First-principles data

| Formula | Symmetry | Theory | Result |
|---|---|---|---|
| SrMgSn2 | P4/mmm | DFT-r2SCAN | volume per atom 27.6 Å3/atom |
| SrMg2Rh | Cmcm | DFT-r2SCAN | second-order elastic constant C11 75.4 GPa; second-order elastic constant C12 25.5 GPa; second-order elastic constant C13 39.9 GPa; second-order elastic constant C22 56.0 GPa; second-order elastic constant C23 21.8 GPa; second-order elastic constant C33 71.9 GPa |
| ordered MgS0.25Te0.75 | R3m | rMS-RPBEl | formation enthalpy -1.00 eV/atom |
| ordered Cs0.75Na0.25Se | Immm | DFT-r2SCAN | average electron effective mass 0.39 m₀ |
| IrAsP | P21/c | DFT-r2SCAN | volume per atom 16.5 Å3/atom |
| KNpH2Cl8 | P-1 | r²SCAN+rVV10 shifted to the HSE06 gap | calculated absorption edge offset above Eg 0.88 eV; photon energy at which the direct absorption coefficient reaches 10 μm⁻¹ 3.59 eV; absorption coefficient at 589 nm from direct transitions 0.00 per μm; η_max of an ideal 0.5 μm thick solar cell (direct transitions only) 2.5 % |
| HgGeTeO6 | P312 | DFT-PBEsol | softest optical mode frequency at q = 0 (negative if unstable) 91.90 cm^-1 |
| orthorhombic FeP2(010) on hexagonal CdSe(10-10) | - | r²SCAN+rVV10 with HSE06 band edges | VBO (film − the substrate) 0.22 eV; CBO (film − the substrate) 0.38 eV |